- monoclinic BaTiGeO₅ (C2/c): r2SCAN meta-GGA modulus of the titanium nuclear quadrupole coupling e²Qq/h 58.4 MHz, highest NQR transition frequency for Ti 12.1 MHz, principal EFG component Vzz at the Ge site -1.44 ×10²¹ V/m², Ge-site field-gradient asymmetry parameter 0.23, modulus of the germanium nuclear quadrupole coupling e²Qq/h 6.82 MHz, highest NQR transition frequency for Ge 1.13 MHz
- orthorhombic TmPd₂Ge (Pnma): r2SCAN meta-GGA modulus of the germanium nuclear quadrupole coupling e²Qq/h 25.5 MHz, highest NQR transition frequency for Ge 4.15 MHz
- KNiGa2(PO4)3·2H2O (C2/c): r2SCAN+U modulus of the nickel nuclear quadrupole coupling e²Qq/h 4.96 MHz, highest NQR transition frequency for Ni 2.58 MHz, principal EFG component Vzz at the Ga site -1.99 ×10²¹ V/m², Ga-site field-gradient asymmetry parameter 0.57, modulus of the gallium nuclear quadrupole coupling e²Qq/h 8.23 MHz, highest NQR transition frequency for Ga 4.33 MHz
- monoclinic C₇H₇NO₂S (P2₁/c): r2SCAN+rVV10 modulus of the sulfur nuclear quadrupole coupling e²Qq/h 27.0 MHz, highest NQR transition frequency for S 14.0 MHz
- tetragonal ScGeTe (P4/nmm): r2SCAN meta-GGA modulus of the germanium nuclear quadrupole coupling e²Qq/h 65.7 MHz, highest NQR transition frequency for Ge 10.9 MHz, principal EFG component Vzz at the Te site 13.5 ×10²¹ V/m², Te-site field-gradient asymmetry parameter 0.00
- rhombohedral Pb₄LaSb₃O₁₃ (R3m): r2SCAN meta-GGA modulus of the antimony nuclear quadrupole coupling e²Qq/h 152 MHz, highest NQR transition frequency for Sb 45.5 MHz
- hexagonal ordered Mg₀.₅Zn₀.₅Au (P6₃/mmc): r2SCAN meta-GGA modulus of the zinc nuclear quadrupole coupling e²Qq/h 22.3 MHz, highest NQR transition frequency for Zn 6.68 MHz
- triclinic C₂H₉CoNO₇P₂ (P1̄): r2SCAN+U+rVV10 modulus of the cobalt nuclear quadrupole coupling e²Qq/h 90.8 MHz, highest NQR transition frequency for Co 18.6 MHz